Computed values

We ran r2SCAN on chlorine replacing oxygen in amorphous Al–Hf–O (25 at.% Al, 12.5 at.% Hf and 62.5 at.% O) (site-to-site average) (remark: the same calculation in HSE06 failed its lab check; a learned potential made the glass) and found that its (+1/0) level relative to the valence band maximum is 3.92 eV, its (0/−1) level relative to the valence band maximum is 3.74 eV and its (+1/−1) level relative to the valence band maximum is 3.83 eV.

When tungsten replacing antimony in barium antimonate (BaSb2O6) (space group P-31m) is calculated with DD-RSH-CAM, the (+1/0) level relative to the valence band maximum is 4.40 eV.

We ran r2SCAN with HSE06 band edges on aluminum replacing beryllium in BeZnSn2As4 (space group I-4) and found that its (+1/0) level relative to the valence band maximum is 1.14 eV and its (+1/0) level's depth below the conduction band minimum is 0.01 eV.

When a fluorine vacancy in NdSF (space group P4/nmm) is calculated with r2SCAN with HSE06 band edges (remark: 4f levels left out), the (+1/0) level relative to the valence band maximum is 2.13 eV and the (+1/0) level's depth below the conduction band minimum is 0.02 eV.

We ran r2SCAN+rVV10 with HSE06 band edges on a tellurium vacancy in 2H-molybdenum ditelluride and found that its (0/−1) level relative to the valence band maximum is 0.85 eV and its (0/−1) level's depth below the conduction band minimum is 0.33 eV.

We ran PBE0 on a complex of nitrogen replacing oxygen and germanium replacing lanthanum in hexagonal lanthana (remark: Ge_La–N_O(+6) may not be converged; Ge_La–N_O(+5) may not be converged) and found that its (+6/+5) level relative to the valence band maximum is 1.69 eV.

We ran r2SCAN with HSE06 band edges on fluorine replacing selenium in Ga2GeSe (space group I-42d) (remark: further charges may be stable) and found that its (+1/−1) level relative to the valence band maximum is 0.56 eV and its (+1/−1) level's depth below the conduction band minimum is 0.64 eV.

When nitrogen replacing sulfur in sodium thioarsenite (Na3AsS3) (space group P213) is calculated with HSE06, the (+2/+1) level relative to the valence band maximum is 0.24 eV, the (+2/+1) level's depth below the conduction band minimum is 3.20 eV, the (+1/0) level relative to the valence band maximum is 1.02 eV, the (+1/0) level's depth below the conduction band minimum is 2.41 eV, the (0/−1) level relative to the valence band maximum is 1.50 eV and the (0/−1) level's depth below the conduction band minimum is 1.93 eV.

When Ti on In's site in In2Ti2O7 (space group C2/m) is calculated with HSE06 (remark: further charges may be stable), the (+1/0) level relative to the valence band maximum is 3.60 eV and the (+1/0) level's depth below the conduction band minimum is 1.27 eV.

We ran r2SCAN with HSE06 band edges on F on Se's site in Cu2TiSe3 (space group C2/m) (site 4i at 0.09 0 0.84) (remark: further charges may be stable) and found that its (+1/0) level relative to the valence band maximum is 0.74 eV and its (+1/0) level's depth below the conduction band minimum is 0.10 eV.

We ran r2SCAN+rVV10 with HSE06 band edges on a gold self-interstitial in K2AuP (space group Cmcm) (remark: further charges may be stable) and found that its (+1/−1) level relative to the valence band maximum is 1.38 eV and its (+1/−1) level's depth below the conduction band minimum is 0.11 eV.

When a complex of indium replacing gallium and carbon replacing nitrogen in gallium nitride (GaN) is calculated with r2SCAN, the (0/−1) level relative to the valence band maximum is 0.62 eV.